Computed values

NiPdSi4 in R-3m | DFT-LDA | ΔEf -0.35 eV/atom
Li3Sc3HfSe8 in R-3m | r2SCAN meta-GGA | 3d-projected electron count per Sc site in the occupied bands 1.6 | 5d-projected electron count per Hf site in the occupied bands 2.6 | 4p-projected electron count per Se site in the occupied bands 4.8 | occupied Se 4p band centre relative to the VBM -2.31 eV
As3SbSi2Zn2 in C2 | r2SCAN meta-GGA | powder d_eff 98.8 pm/V | maximum SHG coefficient d for parallel pump and harmonic polarizations 140 pm/V | nonlinear optical Miller delta δM 0.073 pm/V
GaAlS3 in Cc | r2SCAN meta-GGA | volume 21.9 A^3/atom
Ga2MgO4 in P2_1/c | r2SCANh | ΔEf -2.29 eV/atom
C18H26N2Se2Sn in C2 | r2SCAN+rVV10 | 2p-projected electron count per N site in the occupied bands 3.6 | occupied N 2p band centre relative to the VBM -4.44 eV | 1s-projected electron count per H site in the occupied bands 0.7 | occupied H 1s band centre relative to the VBM -5.18 eV | 5s-projected electron count per Sn site in the occupied bands 1.3 | occupied Sn 5s band centre relative to the VBM -6.11 eV
Rh2O3(II)-type Ga2O3, Ga vacancy (V_Ga) | HSE06 hybrid DFT | charge-state transition level (1+/1-) referenced to the VBM 1.95 eV | charge-state transition level (1+/1-) under the CBM 2.34 eV | charge-state transition level (1-/3-) referenced to the VBM 2.14 eV | charge-state transition level (1-/3-) under the CBM 2.16 eV
cubic HfO2(111) with a cubic Ir(111) overlayer | r2SCAN+rVV10 (remark: this method failed a lab check: work of separation) | ideal work of separation 1.43 J/m^2
kesterite-type Ag2GeSe4Zn, Ge vacancy (V_Ge) | r2SCAN with HSE06 band edges (remark: further charges may be stable) | charge-state transition level (1-/2-) referenced to the VBM 1.07 eV | charge-state transition level (1-/2-) under the CBM 0.19 eV
Ag2La2Sn in P4/mbm | r2SCAN meta-GGA | L* 77 | a* (CIELAB colour) 1 | b* (CIELAB color) 3 | CIELAB chroma 3
Co3Si in P63/mmc, (30-31) surface | r2SCAN meta-GGA | surface energy γ 2.02 J/m^2
Fe2(PO4)3 in R-3c | r2SCAN+U | elastic constant C11 148 GPa | elastic constant C12 83.0 GPa | elastic constant C13 71.7 GPa | elastic constant C33 82.1 GPa | elastic constant C44 51.2 GPa | elastic constant C14 -9.9 GPa
ZrPd2Cu in I4/mmm | r2SCAN meta-GGA (remark: metallic, and in good metals electrons carry most of the heat) | electronic contribution to the thermal conductivity at 300 K (Wiedemann–Franz law) 66 W/(m K) | K/μ 2.71 | longitudinal wave speed cL 5.10 km/s | speed of sound (transverse waves) 2.53 km/s | average elastic wave velocity vm 2.84 km/s | Debye temperature 340 K | lower limit of lattice thermal conductivity 0.91 W/(m K)
LiInMo2O8 in P21/c | r2SCAN meta-GGA | 5s-projected electron count per In site in the occupied bands 0.5 | occupied In 5s band centre relative to the VBM -5.15 eV | 5p-projected electron count per In site in the occupied bands 0.7 | occupied In 5p band centre relative to the VBM -3.49 eV | 4d-projected electron count per Mo site in the occupied bands 3.4 | occupied Mo 4d band centre relative to the VBM -3.37 eV
Ga3AlNSb3 in Pmm2 | r2SCAN meta-GGA | lowest optical-branch frequency at the BZ center (negative for an imaginary mode) -83.73 cm⁻¹
B2FeTi2 in Cmmm | r2SCAN meta-GGA | Vzz at the Ti nucleus -1.12 ×10²¹ V/m² | EFG asymmetry (Ti) 0.33 | absolute value of the nuclear quadrupole coupling constant of titanium 6.70 MHz | highest Ti NQR frequency 1.42 MHz | Vzz at the Fe nucleus -3.20 ×10²¹ V/m² | EFG asymmetry (Fe) 0.55
Si(111) covered by Mo3S4 | r2SCAN meta-GGA | interfacial energy 0.79 J/m^2
KNaNb2O6 in Pm, -0.75% biaxial strain in the (001) plane | r2SCAN meta-GGA (remark: without LO-TO splitting) | ω_max(Γ) 871 cm⁻¹
GeInLiO4 in Pnma | r2SCAN shifted to the HSE06 gap | direct absorption onset at α = 1 μm⁻¹ 4.50 eV | calculated absorption onset relative to the band gap 0.24 eV | direct absorption onset at α = 10 μm⁻¹ 5.32 eV | 589 nm absorption coefficient due to k-conserving transitions 0.00 per μm | limiting efficiency of a 0.5-micrometre-thick solar cell based on the direct absorption spectrum 0.0 %
GaGeKO4 in P31c | r2SCAN shifted to the HSE06 gap | ordinary index no at 589 nm (E ⊥ c) 1.65 | RI at 589 nm (along c) 1.62
AgO8P3 in C2/m | r2SCAN meta-GGA | volume 11.9 A^3/atom
CoCuMg6O8 in P4/mmm | r2SCAN+U | ⟨V_Bader⟩(Cu) 8.7 Å³ | ⟨V_Bader⟩(Mg) 4.5 Å³ | ⟨V_Bader⟩(Co) 8.7 Å³ | ⟨V_Bader⟩(O) 13.1 Å³
GaN, Li migration by the interstitial mechanism, wurtzite, charge +1 | CCSD(T) embedded in RPA+ (remark: this method missed its lab check) | energy barrier to migration along [0 0 1] 1.21 eV
Rh2Si in Pnma | r2SCAN meta-GGA (remark: metallic, and in good metals electrons carry most of the heat) | electronic contribution to the thermal conductivity at 300 K (Wiedemann–Franz law) 14 W/(m K) | K/μ 3.01 | longitudinal wave speed cL 5.95 km/s | speed of sound (transverse waves) 2.85 km/s | average elastic wave velocity vm 3.21 km/s | Debye temperature 405 K | lower limit of lattice thermal conductivity 1.2 W/(m K)